With r²SCAN, we obtain for Mg16CrAl12 [R3m] a N(E_F) of 0.32 per eV per atom.
Calculations on Co2IrSi [F-43m] with r²SCAN yield a N(E_F) of 0.56 per eV per atom.
With r²SCAN, we obtain for MgIrAsO6 [P-31c, No. 163] a N(E_F) of 0.12 per eV per atom.
Calculations on La3RhSn5 [P-62m] with r²SCAN yield a N(E_F) of 0.73 per eV per atom.
Calculations on BaLa3Ag4 [P4/mmm, No. 123] with r²SCAN yield a N(E_F) of 0.77 per eV per atom.
Calculations on La2NiRhSn4 [Amm2, No. 38] with r²SCAN yield a N(E_F) of 0.46 per eV per atom.
Calculations on Zr4Ni3Ir [Pmm2, No. 25] with r²SCAN yield a N(E_F) of 0.67 per eV per atom.
Calculations on Co2NiZnN [P4/mmm, No. 123] with r²SCAN yield a N(E_F) of 0.40 per eV per atom.
Calculations on Nb2V3As2 [C2/m, No. 12] with r²SCAN yield a N(E_F) of 0.59 per eV per atom.
Calculations on Ba4GdPd3O12 [C2/m, No. 12] with r²SCAN yield a N(E_F) of 0.41 per eV per atom.
Calculations on Y2Fe2Si2C [C2/m] with r²SCAN yield a N(E_F) of 0.33 per eV per atom.
With r²SCAN, we obtain for Ni2ZnGa [P4/mmm, No. 123] a N(E_F) of 0.65 per eV per atom.
Calculations on BaLa5P6 [C2/m, No. 12] with r²SCAN+rVV10 yield a N(E_F) of 0.65 per eV per atom.
Calculations on Mg2RhBi [P4/mmm] with r²SCAN yield a N(E_F) of 0.35 per eV per atom.
Calculations on Sc2ZrSe [Cmcm, No. 63] with r²SCAN yield a N(E_F) of 0.80 per eV per atom.
Calculations on Ag4Bi3InS8 [R-3m, No. 166] with r²SCAN yield a N(E_F) of 0.041 per eV per atom.
Calculations on La5MgGa4 [P4/mmm] with r²SCAN yield a N(E_F) of 0.66 per eV per atom.
With r²SCAN, we obtain for HoRhZn [Pnma, No. 62] a N(E_F) of 0.44 per eV per atom.
With r²SCAN, we obtain for NpCoGe [P-1] a N(E_F) of 0.75 per eV per atom.
Calculations on Tm5Ir4Si10 [P4/mbm, No. 127] with r²SCAN yield a N(E_F) of 0.34 per eV per atom.
With r²SCAN, we obtain for Ti8MoBi2 [C2/m, No. 12] a N(E_F) of 0.60 per eV per atom.
Calculations on Zr2NiGa8 [P4/mmm, No. 123] with r²SCAN yield a N(E_F) of 0.30 per eV per atom.
With r²SCAN, we obtain for Sc2MnFeSi2C [Cm] a N(E_F) of 0.39 per eV per atom.
With r²SCAN+U, we obtain for YPu3O8 [R-3m] a N(E_F) of 0.28 per eV per atom.
With r²SCAN+U, we obtain for Ag2Cu2AsO6 [C2/m, No. 12] a N(E_F) of 0.41 per eV per atom.
Calculations on MgAu2 [C2/m, No. 12] with r²SCAN yield a N(E_F) of 0.29 per eV per atom.
With r²SCAN, we obtain for La2MgP2 [P4/mbm, No. 127] a N(E_F) of 0.12 per eV per atom.
Calculations on Ba5LaSe6 [C2/m, No. 12] with r²SCAN+rVV10 yield a N(E_F) of 0.24 per eV per atom.
With r²SCAN+rVV10, we obtain for La8GeSe4S3 [R-3m] a N(E_F) of 0.47 per eV per atom.
Calculations on FeIr2 [Cmcm, No. 63] with r²SCAN yield a N(E_F) of 0.81 per eV per atom.
With r²SCAN+rVV10, we obtain for Sn2BiSb2 [R-3m] a N(E_F) of 0.45 per eV per atom.
With r²SCAN, we obtain for D019 Mn3Sn a N(E_F) of 0.73 per eV per atom.